compound & symmetry & method & result \\
\hline
orthorhombic Sr$_2$YGaS$_5$ & Cmc2$_1$ & DFT-HSE06 & high-frequency dielectric constant ε$_∞$ 4.97; refractive index n 2.23; birefringence Δn 0.080; reflectance R (hν < E$_g$) 0.145; electronic dipole polarizability 29.4 Å³ per formula unit \\
monoclinic barium sulfite & Pm & DFT-r2SCAN & high-frequency dielectric constant ε$_∞$ 2.94; ionic part of the relative permittivity 5.54; refractive index n 1.71; birefringence Δn 0.040; reflectance R (hν < E$_g$) 0.069; electronic dipole polarizability 7.82 Å³ per formula unit \\
trigonal SrCd$_2$As$_2$ & P$\bar{3}$m1 & DFT-HSE06 & high-frequency dielectric constant ε$_∞$ 10.6; refractive index n 3.26; birefringence Δn 0.158; reflectance R (hν < E$_g$) 0.282; electronic dipole polarizability 23.2 Å³ per formula unit \\
BiAl2S4 & P4/nnc & DFT-HSE06 & high-frequency dielectric constant ε$_∞$ 5.63; refractive index n 2.37; birefringence Δn 0.116; reflectance R (hν < E$_g$) 0.166; electronic dipole polarizability 25.1 Å³ per formula unit \\